MoCa₂O₄ (Pbca, no. 61) | Boltzmann equation in r2SCAN+U | relative contribution of phonon coherences to the lattice thermal conductivity at 300 K (BTE, r2SCAN+U): 10.89 % | average frequency-normalised phonon broadening at 300 K at the r2SCAN+U level: 2.0 %